First-principles data

Task: estimate the r²SCAN+rVV10 result for YRu3P4 in P-6m2.
Answer: cell volume (8 atoms) 119.6 Å³

Task: estimate the PET-OMat-S+D3(BJ) (machine-learned potential) result for wurtzite CdS in P63mc.
Answer: volume of the conventional unit cell 100.9 Å³ and number of atoms in the cell 4

Q: What does r²SCAN+rVV10 give for CsRbCa2As2 in P4mm?
A: The cell volume is 213.5 Å³ and the number of atoms in the cell is 6.

Q: What does r²SCAN+D3(BJ) give for C7H7ClO4 in P-1?
A: The cell volume is 378.7 Å³, the number of atoms in the cell is 38 and the volume per atom is 9.966 Å³.